DFT results

SrLi2SiSe4 in I-42m, tetragonal | diffusion Monte Carlo on cohesion (with LDA's fixed nodes, against r2SCAN+rVV10) | change in cohesive energy on going from DFT to diffusion QMC -0.11 eV atom⁻¹